Computed values

Formula	Symmetry	Functional	Result
orthorhombic Ca2BiNbO6	No. 38	MACE-MPA-0 (machine-learned potential)	unit cell volume (Z = 2) 444.2 Å³; volume per atom 22.21 Å³
rhombohedral BiOF	No. 166	DFT-r2SCAN	unit cell volume (hexagonal axes, 18 atoms) 278.1 Å³